{"formula": "tetragonal AlRe2", "sg": "I4/mmm, no. 139", "xc": "r²SCAN+rVV10", "conventional cell volume [Å³]": 84.60, "number of formula units Z": 2, "volume per atom [Å³]": 14.10}
{"formula": "tetragonal Gd2S3 (gadolinium sesquisulfide)", "sg": "I-42d, no. 122", "xc": "r²SCAN", "conventional cell volume (Z = 16) [Å³]": 1781}